Calculated properties

| formula | symmetry | method | theoretical dE_g/d ln V [eV] | d ln μ/d ln V of the magnetic moment μ |
|---|---|---|---|---|
| Sr4Mn3O8Cl2 | #139 | r2SCAN+U | -0.40 | 0.11 |